Simulation summary

Ti2FeH2 [I4/mmm] | DFT (PBEsol) | volume of the conventional unit cell (10 atoms): 91.70 Å³ | volume per atom: 9.170 Å³
CaYTi2O6 [Pc] | r²SCAN+U | cell volume (20 atoms): 228.2 Å³ | volume per atom: 11.41 Å³
PaS2 [Fm-3m] | MACE-MPA-0 (machine-learned potential) | unit cell volume (Z = 4): 277.3 Å³
ScBiO3 [R3c] | PW91 | volume of the unit cell (hexagonal axes): 421.8 Å³ | number of formula units Z: 6
La3Zn2Al [P4/mmm] | SG4 | volume of the conventional unit cell: 153.1 Å³ | number of formula units Z: 1
fluorite-type silicon dioxide | BKS (force field) | unit-cell volume: 82.17 Å³ | number of formula units Z: 4
BaCaZn [P4/nmm] | PET-OMAD-S (machine-learned potential) | volume of the unit cell: 204.7 Å³ | number of atoms in the cell: 6
LiPO3 [R-3c] | DFT-LDA | volume of the conventional unit cell (hexagonal axes, 30 atoms): 292.2 Å³
ZnInON [P3m1] | r²SCAN+rVV10 | volume of the unit cell (4 atoms): 55.08 Å³
PbSi7C8 [P3m1] | DFT (PBE) | unit cell volume (16 atoms): 182.3 Å³
Mg4N2ClI [R-3m] | PET-OMat-S (machine-learned potential) | volume of the conventional unit cell (hexagonal axes, 24 atoms): 385.9 Å³
LaZnSb2 [P4/nmm] | r2SCAN meta-GGA | unit cell volume (Z = 2): 213.0 Å³
Ba4SSe3 [Pmmm] | r²SCAN+SOC | unit cell volume (8 atoms): 286.5 Å³
manganese monoxide [I-4m2] | r2SCAN meta-GGA | cell volume: 51.12 Å³ | number of formula units Z: 2 | volume per atom: 12.78 Å³
Ti2NbPd8 [C2/m] | r2SCAN meta-GGA | unit cell volume (22 atoms): 333.7 Å³ | volume per atom: 15.17 Å³
WReS3Se [P3m1] | PBE+D3(BJ) | unit-cell volume (6 atoms): 107.5 Å³ | volume per atom: 17.92 Å³